Q: What does r²SCAN give for MnPtIn (No. 194)?
A: The average volume per atom is 17 Å3/atom.